Calculated properties

* Ca2MnTa2O8 (C2/c), (001) surface, ending in half a plane of O over 2 O, O, Ca2MnTa2, O, 2 O, 2 O and 2 O: r2SCAN+U computed gap at face 3.44 eV